Calculated properties

lead zirconate titanate 50/50 (Pb2ZrTiO6) (space group #123) by DFT (PBEsol) => volume of the conventional unit cell (10 atoms) 131.7 Å³
AlGaScN3 (space group #107) by DFT (PBEsol) => cell volume (Z = 2) 117.2 Å³, volume per atom 9.767 Å³
Al2CuRu (space group #225) by DFT (PBEsol) => volume of the unit cell (16 atoms) 208.1 Å³
Al2Ga3BP6 (space group #156) by BEEF-vdW => unit-cell volume 233.3 Å³, number of atoms in the cell 12
Fe3CrB2 (space group #42) by DFT (PBEsol) => unit cell volume 205.4 Å³, number of atoms in the cell 24, volume per atom 8.560 Å³
VRbCsO3 (space group #64) by PBE+U => unit-cell volume 1066 Å³, number of atoms in the cell 48
CrWSi3C5 (space group #156) by PET-OMat-S (machine-learned potential) => unit cell volume (10 atoms) 111.6 Å³
ZnPbSbF (space group #129) by SevenNet-0 (machine-learned potential) => unit cell volume (8 atoms) 176.2 Å³, volume per atom 22.02 Å³
chromic fluoride (CrF3) (space group #167) by RPBE => unit cell volume (hexagonal axes, 24 atoms) 321.1 Å³
Bi2Cr2Ca (space group #164) by DFT (r2SCAN) => unit-cell volume (5 atoms) 140.4 Å³
ZrHfSbP (space group #164) by DFT (r2SCAN) => unit cell volume 167.4 Å³, number of formula units Z 2
MoSTe (space group #186) by PBE+D3(BJ) => volume of the conventional unit cell (Z = 2) 121.8 Å³
sodium tetrafluoroscandate (NaScF4) (space group #140) by DFT (r2SCAN) => unit-cell volume 277.2 Å³, number of atoms in the cell 24
PbSnSi4CGe5 (space group #146) by PET-OMat-S (machine-learned potential) => conventional cell volume (hexagonal axes, Z = 3) 791.6 Å³
Sr3Sb2O8 (space group #166) by DFT (r2SCAN) => volume of the unit cell (hexagonal axes, Z = 3) 618.0 Å³, volume per atom 15.85 Å³
PtNiV3 (space group #63) by DFT (r2SCAN) => unit-cell volume 259.9 Å³, number of atoms in the cell 20
B2NP (space group #164) by DFT (LDA) => unit cell volume 83.77 Å³, number of formula units Z 2
Mo3NbN4 (space group #10) by DFT (LDA) => conventional cell volume (Z = 1) 78.94 Å³
tetragonal perovskite barium metatitanate by PET-OMat-S (machine-learned potential) => cell volume V (5 atoms) 67.66 Å³
TiHf6ScN10 (space group #8) by DFT (r2SCAN) => volume of the unit cell 415.1 Å³, number of atoms in the cell 36
Sn2Pb2HgTe5 (space group #160) by DFT (r2SCAN) => conventional cell volume (hexagonal axes, Z = 3) 977.2 Å³
Mo4MnCoNiB7N7Se2S6Cl6 (space group #143) by r2SCAN+rVV10 => unit-cell volume (Z = 1) 575.0 Å³, volume per atom 16.43 Å³
Zn2Na2S3 (space group #15) by DFT (r2SCAN) => volume of the unit cell (56 atoms) 1138 Å³, volume per atom 20.32 Å³
SnBi4S7 (space group #164) by HSE06+D3 => volume of the unit cell 294.2 Å³, number of formula units Z 1, volume per atom 24.52 Å³
In2AuAgHf2 (space group #115) by DFT (r2SCAN) => volume of the unit cell 133.1 Å³, number of formula units Z 1
AuPd14Zr (space group #123) by DFT (r2SCAN) => volume of the conventional unit cell 245.8 Å³, number of atoms in the cell 16
InHgCuTe3 (space group #8) by DFT (r2SCAN) => cell volume (12 atoms) 383.6 Å³, volume per atom 31.97 Å³
AlMn3Ti2 (space group #194) by DFT (r2SCAN) => unit cell volume 175.7 Å³, number of formula units Z 2
ZnPt3O6 (space group Cmmm) by DFT (r2SCAN) => unit cell volume 224.6 Å³, number of atoms in the cell 20, volume per atom 11.23 Å³
PdPtS4 (space group #14) by r2SCAN+rVV10 => unit cell volume (Z = 2) 234.8 Å³
Pa2ScB6C3 (space group P6/mmm) by DFT (r2SCAN) => unit cell volume (Z = 1) 127.8 Å³
Al3MnGe (space group #1) by DFT (r2SCAN) => unit cell volume 231.0 Å³, number of atoms in the cell 15